Simulation summary

formula & space group & method & direct absorption onset at α = 1 μm⁻¹ [eV] & calculated optical absorption onset relative to Eg [eV] & direct absorption onset at α = 10 μm⁻¹ [eV] & α_direct at λ = 589 nm [per μm] & ideal solar cell efficiency for a 0.5 μm thick absorber with direct absorption only [%] \\
\hline
triclinic C15H9Br3N2O4S & P-1 & r²SCAN+rVV10 shifted to the HSE06 gap & 3.42 & 0.01 & 3.46 & 0.00 & 1.6 \\
orthorhombic CsCoCl3·2H2O & Pcca & r²SCAN+U shifted to the HSE06 gap & 4.77 & 0.09 & 5.89 & 0.00 & 0.0 \\
monoclinic B2F8Ra & C2/m & r²SCAN shifted to the HSE06 gap & 11.06 & 0.65 & 11.44 & 0.00 & 0.0 \\
trigonal CsO8PaV2 & P-3m1 & r²SCAN shifted to the HSE06 gap & 4.80 & 0.06 & 4.85 & 0.00 & 0.0 \\
RaGdCuO2(BO3) & P4bm & r²SCAN shifted to the HSE06 gap & 3.55 & 0.75 & 3.55 & 0.00 & 0.8 \\
BaCa2Ge3O9 & P-1 & r²SCAN shifted to the HSE06 gap & 5.54 & 0.40 & 6.32 & 0.00 & 0.0 \\
monoclinic Br4F2K2U & C2/m & r²SCAN+U shifted to the HSE06 gap & 4.71 & 1.34 & 5.26 & 0.00 & 0.1 \\
orthorhombic B2KNbO6 & Pmn2_1 & r²SCAN shifted to the HSE06 gap & 5.53 & 0.61 & 5.84 & 0.00 & 0.0 \\
orthorhombic FO3ScTe & Pnna & r²SCAN shifted to the HSE06 gap & 5.07 & 0.47 & 5.50 & 0.00 & 0.0 \\
monoclinic CuF9Hg2Rb3 & C2/m & r²SCAN shifted to the HSE06 gap & 3.61 & 1.00 & 4.60 & 0.00 & 1.5 \\
junitoite (CaZn2Si2O7·H2O) & - & r²SCAN shifted to the HSE06 gap & 6.06 & 0.52 & 6.78 & 0.00 & 0.0 \\
KBC4N4 & I41/a & r²SCAN shifted to the HSE06 gap & 7.90 & 0.05 & 8.01 & 0.00 & 0.0 \\